Computed values

crystal & space group & theory & remark & net moment [μB/formula unit] \\
\hline
AgCr2As2S4 & R-3m & r2SCAN & the magnetic order is undecided & 5.51 \\